Simulation summary

When NaGa₂HfSiN₅ [Pm, No. 6] is calculated with r2SCAN, the magnetic moment per formula unit is 0.00 μB. When PuI₃ [Cmcm, No. 63] is calculated with LDA+U, the net moment is 5.0 μB/formula unit.